Simulation summary

We ran r2SCAN+rVV10 on La5InS4 (I4/m, No. 87) and found that its unit cell volume (Z = 2) is 544.0 Å³.